DFT-r2SCAN predicts that La6MgZn in I4/mmm has a ρλ figure of merit along the worst transport axis of 80.1 ×10⁻¹⁶ Ω m².
DFT-r2SCAN gives NiAu₂Ga₂ in P2₁/m a ρλ figure of merit along the worst transport axis of 19.1 ×10⁻¹⁶ Ω m².
DFT-r2SCAN gives Ca3Rh2Pd2As4 in P-3m1 a ρλ figure of merit along the worst transport axis of 296 ×10⁻¹⁶ Ω m².
DFT-r2SCAN predicts that Nb₁₄WIn in P4/mmm has a ρλ figure of merit along the worst transport axis of 8.93 ×10⁻¹⁶ Ω m².
DFT-r2SCAN predicts that Y₄CoPd₃ in Pmm2 has a ρλ figure of merit along the worst transport axis of 95.7 ×10⁻¹⁶ Ω m².
DFT-r2SCAN predicts that YNiAl₂ in Pnma has a ρλ figure of merit along the worst transport axis of 43.7 ×10⁻¹⁶ Ω m².
DFT-r2SCAN gives AgGa₅ in P4/mmm a ρλ figure of merit along the worst transport axis of 10.1 ×10⁻¹⁶ Ω m².
DFT-r2SCAN predicts that VFe2Ir5 in Fmm2 has a ρλ figure of merit along the worst transport axis of 22.4 ×10⁻¹⁶ Ω m².
DFT-r2SCAN predicts that Zr2AlN in P63/mmc has a ρλ figure of merit along the worst transport axis of 16.6 ×10⁻¹⁶ Ω m².
DFT-r2SCAN predicts that Fe₃RhPt₂ in P4/mmm has a ρλ figure of merit along the worst transport axis of 18.5 ×10⁻¹⁶ Ω m².
DFT-r2SCAN gives Ag3PtCl2F6 in C2/m a ρλ figure of merit along the worst transport axis of 81.1 ×10⁻¹⁶ Ω m² and a spin polarization of the current of -27 %.
DFT-r2SCAN predicts that Y₇Zn₃ in Amm2 has a ρλ figure of merit along the worst transport axis of 66.6 ×10⁻¹⁶ Ω m².
DFT-r2SCAN gives ScHf2Sb in Cmcm a ρλ figure of merit along the worst transport axis of 35.0 ×10⁻¹⁶ Ω m².
DFT-r2SCAN gives Ba₄MgAu₃ in Pmm2 a ρλ figure of merit along the worst transport axis of 52.5 ×10⁻¹⁶ Ω m².
DFT-r2SCAN predicts that YPd₄P₂ in Pnma has a ρλ figure of merit along the worst transport axis of 132 ×10⁻¹⁶ Ω m².
DFT-r2SCAN gives Hf₆CoCu in I4/mmm a ρλ figure of merit along the worst transport axis of 42.2 ×10⁻¹⁶ Ω m².
DFT-r2SCAN predicts that Ca2MgAl in P4/mmm has a ρλ figure of merit along the worst transport axis of 23.9 ×10⁻¹⁶ Ω m².
DFT-r2SCAN gives Sr₃Pt₄Zn₇ in C2/m a ρλ figure of merit along the worst transport axis of 26.2 ×10⁻¹⁶ Ω m².
DFT-r2SCAN gives SrMgIr₂Si in P4/nmm a ρλ figure of merit along the worst transport axis of 43.4 ×10⁻¹⁶ Ω m².
DFT-r2SCAN gives Ni3Zn4 in P63/m a ρλ figure of merit along the worst transport axis of 11.7 ×10⁻¹⁶ Ω m².
DFT-r2SCAN gives LiSr₃PtO₆ in R3̄c a ρλ figure of merit along the worst transport axis of 66.2 ×10⁻¹⁶ Ω m² and a spin polarization of the current of -99 %.
r²SCAN+rVV10 gives BaRuSb₂ in Cmcm a ρλ figure of merit along the worst transport axis of 27.5 ×10⁻¹⁶ Ω m².
DFT-r2SCAN gives ordered Zr₀.₂₅Ti₀.₇₅V₂ in Cm a ρλ figure of merit along the worst transport axis of 35.0 ×10⁻¹⁶ Ω m².
DFT-r2SCAN gives Co₂Rh₅Pt₅ in C2/m a ρλ figure of merit along the worst transport axis of 9.72 ×10⁻¹⁶ Ω m² and a spin polarization of the current of 0.0 %.
DFT-r2SCAN gives Ca2IrSi in Amm2 a ρλ figure of merit along the worst transport axis of 87.9 ×10⁻¹⁶ Ω m².
DFT-r2SCAN gives Ca₆Ag₃Zn in P2₁/m a ρλ figure of merit along the worst transport axis of 34.3 ×10⁻¹⁶ Ω m².
DFT-r2SCAN gives Sc₃Zr₃MnBi₂ in P6̄2m a ρλ figure of merit along the worst transport axis of 45.2 ×10⁻¹⁶ Ω m².
DFT-r2SCAN predicts that Y₂Ru₂Si in C2/c has a ρλ figure of merit along the worst transport axis of 52.0 ×10⁻¹⁶ Ω m².
DFT-r2SCAN predicts that Sc₂Ni₃Al₅ in Cmc2₁ has a ρλ figure of merit along the worst transport axis of 57.2 ×10⁻¹⁶ Ω m².
DFT-r2SCAN predicts that Nb₅Cr₄Ru in P4/mmm has a ρλ figure of merit along the worst transport axis of 15.5 ×10⁻¹⁶ Ω m² and a spin polarization of the current of -19 %.
DFT-r2SCAN gives Sr2Mg3In4Al in P-4m2 a ρλ figure of merit along the worst transport axis of 53.1 ×10⁻¹⁶ Ω m².
DFT-r2SCAN predicts that NiCr5S8 in P-1 has a ρλ figure of merit along the worst transport axis of 99.5 ×10⁻¹⁶ Ω m² and a spin polarization of the current of 100 %.